Computed values

Pt$_{2}$Bi$_{2}$O$_{7}$ pyrochlore
functional: PBEsol
unit-cell volume (Z = 8): 1123 Å³

AlIn$_{5}$N$_{4}$Sb$_{2}$ (P3m1, trigonal)
functional: PBEsol
unit-cell volume: 229.3 Å³
number of formula units Z: 1
volume per atom: 19.11 Å³

Pt$_{2}$RhTa$_{3}$ (P4/mmm, tetragonal)
functional: TM
unit-cell volume (Z = 1): 95.04 Å³
volume per atom: 15.84 Å³

SrTi2O5 (Cmcm)
functional: r2SCAN
unit-cell volume: 390.4 Å³
number of atoms in the cell: 32
volume per atom: 12.20 Å³

GaZrSi$_{2}$ (Pmma, orthorhombic)
functional: r2SCAN
unit-cell volume: 1386 Å³
number of formula units Z: 20

InZn$_{5}$ (Cmmm, orthorhombic)
functional: r2SCAN
unit-cell volume: 195.0 Å³
number of formula units Z: 2

GaZn$_{2}$Au$_{6}$Hf$_{3}$ (Immm, orthorhombic)
functional: HSE06
unit-cell volume (Z = 2): 425.4 Å³
volume per atom: 17.72 Å³

Al2Si2O7 (C2/m)
functional: HSE06
unit-cell volume: 214.0 Å³
number of formula units Z: 2

LiNaO$_{2}$ (P$\bar{6}$m2, hexagonal)
functional: CAM-B3LYP
unit-cell volume: 43.36 Å³
number of atoms in the cell: 4

CrN (P6$_{3}$/mmc, hexagonal)
functional: r2SCAN
unit-cell volume (4 atoms): 35.36 Å³
volume per atom: 8.840 Å³

WBaF$_{6}$ (R$\bar{3}$m, rhombohedral)
functional: PBEsol
remark: doubtful: it relaxed to a cell whose proportions differ from the given one's by over 8%
unit-cell volume (hexagonal axes, 24 atoms): 354.8 Å³
volume per atom: 14.78 Å³

TiSnS4 (P3m1)
functional: PET-OMAD-S+D3(BJ) (machine-learned potential)
unit-cell volume: 116.0 Å³
number of atoms in the cell: 6
volume per atom: 19.34 Å³